orthorhombic Sr$_{2}$CaO$_{3}$ in Fddd, electron transport by r²SCAN+SOC → peak thermoelectric power factor per relaxation time at 300 K 11 ×10¹⁰ W/(m K² s), peak thermoelectric power factor per relaxation time at 600 K 30 ×10¹⁰ W/(m K² s), peak thermoelectric power factor per relaxation time at 900 K 51 ×10¹⁰ W/(m K² s)
AgScTe2 in P-3m1, holes by HSE06+SOC → maximum power factor divided by relaxation time at 300 K with a Seebeck coefficient magnitude of at least 100 μV/K 2.1 ×10¹⁰ W/(m K² s), maximum power factor divided by relaxation time at 600 K with a Seebeck coefficient magnitude of at least 100 μV/K 5.8 ×10¹⁰ W/(m K² s)
Cd5TeS4 in I-4m2, holes by r²SCAN+SOC (remark: The undoped crystal's own electrons and holes change the coefficient by 10 μV/K or more up to 10¹⁸ per cm³ at 900 K, and the second set's often at heavier doping and lower temperature too. Those values hang on the gap, and on giving electrons and holes the same relaxation time. r2SCAN usually makes a gap too narrow. HSE06 gives these bands a gap of 1.21 eV) → peak thermoelectric power factor per relaxation time at 300 K 27 ×10¹⁰ W/(m K² s), peak thermoelectric power factor per relaxation time at 600 K 43 ×10¹⁰ W/(m K² s), peak thermoelectric power factor per relaxation time at 900 K 53 ×10¹⁰ W/(m K² s)
monoclinic Cu$_{2}$HgSiSeS$_{3}$ in Cm, positive charge carriers (holes) by r²SCAN+SOC (remark: The undoped crystal's own electrons and holes change the coefficient by 10 μV/K or more up to 10¹⁸ per cm³ at 600 K and up to 10¹⁹ at 900 K, and the second set's often at heavier doping and lower temperature too. Those values, of which some even have their sign reversed, hang on the gap, and on giving electrons and holes the same relaxation time. r2SCAN usually makes a gap too narrow. HSE06 gives these bands a gap of 1.39 eV) → peak thermoelectric power factor per relaxation time at 300 K 27 ×10¹⁰ W/(m K² s), peak thermoelectric power factor per relaxation time at 600 K 63 ×10¹⁰ W/(m K² s), peak thermoelectric power factor per relaxation time at 900 K 80 ×10¹⁰ W/(m K² s)
rhombohedral InS in R3m, electron transport by HSE06+SOC → peak thermoelectric power factor per relaxation time at 600 K 13 ×10¹⁰ W/(m K² s), peak thermoelectric power factor per relaxation time at 900 K 30 ×10¹⁰ W/(m K² s)
cubic K$_{2}$Sn$_{2}$O$_{3}$, electron transport by r²SCAN+SOC → maximum power factor divided by relaxation time at 300 K with a Seebeck coefficient magnitude of at least 100 μV/K 5.4 ×10¹⁰ W/(m K² s)
monoclinic Hg$_{3}$O$_{2}$Cl$_{2}$ in P2$_{1}$/c, positive charge carriers (holes) by r²SCAN+SOC (remark: The undoped crystal's own electrons and holes change the coefficient by 10 μV/K or more up to 10¹⁹ per cm³ at 600 K and up to 10²⁰ at 900 K, and the second set's often at heavier doping and lower temperature too. Those values, of which some even have their sign reversed, hang on the gap, and on giving electrons and holes the same relaxation time. r2SCAN usually makes a gap too narrow. HSE06 gives these bands a gap of 1.29 eV) → peak thermoelectric power factor per relaxation time at 300 K 15 ×10¹⁰ W/(m K² s), peak thermoelectric power factor per relaxation time at 600 K 28 ×10¹⁰ W/(m K² s), peak thermoelectric power factor per relaxation time at 900 K 33 ×10¹⁰ W/(m K² s)
GeS2 in I-42d, holes by r²SCAN+SOC → peak thermoelectric power factor per relaxation time at 300 K 30 ×10¹⁰ W/(m K² s), peak thermoelectric power factor per relaxation time at 600 K 44 ×10¹⁰ W/(m K² s), peak thermoelectric power factor per relaxation time at 900 K 45 ×10¹⁰ W/(m K² s)
PtSnS4 in P2/m, electrons by HSE06+SOC → maximum power factor divided by relaxation time at 300 K with a Seebeck coefficient magnitude of at least 100 μV/K 20 ×10¹⁰ W/(m K² s)
rhombohedral Cu$_{2}$MgSn$_{3}$S$_{8}$ in R$\bar{3}$m, positive charge carriers (holes) by r²SCAN+SOC (remark: The undoped crystal's own electrons and holes change the coefficient by 10 μV/K or more up to 10¹⁸ per cm³ at 600 K and up to 10¹⁹ at 900 K, and the second set's often at heavier doping and lower temperature too. Those values, of which some even have their sign reversed, hang on the gap, and on giving electrons and holes the same relaxation time. r2SCAN usually makes a gap too narrow. HSE06 gives these bands a gap of 1.40 eV) → peak thermoelectric power factor per relaxation time at 300 K 39 ×10¹⁰ W/(m K² s), peak thermoelectric power factor per relaxation time at 600 K 52 ×10¹⁰ W/(m K² s), peak thermoelectric power factor per relaxation time at 900 K 55 ×10¹⁰ W/(m K² s)
monoclinic Cu$_{2}$CdSnTe$_{3}$Se in Cm, electron transport by r²SCAN+SOC (remark: The undoped crystal's own electrons and holes change the coefficient by 10 μV/K or more up to 10¹⁹ per cm³ at 300 K, up to 10¹⁹ at 600 K and up to 10²⁰ at 900 K, and the second set's often at heavier doping and lower temperature too. Those values hang on the gap, and on giving electrons and holes the same relaxation time. r2SCAN usually makes a gap too narrow. HSE06 gives these bands a gap of 0.51 eV) → peak thermoelectric power factor per relaxation time at 300 K 2.6 ×10¹⁰ W/(m K² s), peak thermoelectric power factor per relaxation time at 600 K 8.9 ×10¹⁰ W/(m K² s), peak thermoelectric power factor per relaxation time at 900 K 16 ×10¹⁰ W/(m K² s)
orthorhombic Hg$_{2}$GeO$_{4}$ in Fddd, positive charge carriers (holes) by r²SCAN+SOC (remark: The undoped crystal's own electrons and holes change the coefficient by 10 μV/K or more up to 10¹⁸ per cm³ at 900 K, and the second set's often at heavier doping and lower temperature too. Those values hang on the gap, and on giving electrons and holes the same relaxation time. r2SCAN usually makes a gap too narrow. HSE06 gives these bands a gap of 2.47 eV) → peak thermoelectric power factor per relaxation time at 300 K 25 ×10¹⁰ W/(m K² s), peak thermoelectric power factor per relaxation time at 600 K 28 ×10¹⁰ W/(m K² s), peak thermoelectric power factor per relaxation time at 900 K 27 ×10¹⁰ W/(m K² s)
Bi2TeS5 in Cmcm, electrons by HSE06+SOC → peak thermoelectric power factor per relaxation time at 300 K 17 ×10¹⁰ W/(m K² s), peak thermoelectric power factor per relaxation time at 600 K 32 ×10¹⁰ W/(m K² s), peak thermoelectric power factor per relaxation time at 900 K 48 ×10¹⁰ W/(m K² s)
rhombohedral Cs$_{4}$CdSb$_{2}$Cl$_{12}$ in R$\bar{3}$m, positive charge carriers (holes) by HSE06+SOC → peak thermoelectric power factor per relaxation time at 300 K 15 ×10¹⁰ W/(m K² s), peak thermoelectric power factor per relaxation time at 600 K 20 ×10¹⁰ W/(m K² s), peak thermoelectric power factor per relaxation time at 900 K 23 ×10¹⁰ W/(m K² s)
hexagonal SrAl$_{2}$O$_{4}$ in P6$_{3}$, positive charge carriers (holes) by HSE06+SOC → peak thermoelectric power factor per relaxation time at 300 K 4.9 ×10¹⁰ W/(m K² s)
tetragonal Ca$_{2}$ZnN$_{2}$ in I4/mmm, electron transport by HSE06+SOC → peak thermoelectric power factor per relaxation time at 300 K 21 ×10¹⁰ W/(m K² s), peak thermoelectric power factor per relaxation time at 600 K 40 ×10¹⁰ W/(m K² s), peak thermoelectric power factor per relaxation time at 900 K 60 ×10¹⁰ W/(m K² s)